Computed values

## ZrTiO₄ in P4̄2₁m, No. 113
G0W0+BSE results
binding energy of the lowest zero-momentum exciton: 0.582 eV
refractive index at λ = 589 nm from the Bethe–Salpeter equation: 2.449
experimental value: ZrTiO4 (Pbcn): refractive index 2.2 (film, at 500 nm)